Simulation summary

monoclinic Ag₂Na₂NpS₄ in C2/m, no. 12, 237Np Mössbauer spectroscopy by r2SCAN → isomer shift against NpAl2 (Np) 0.00 mm/s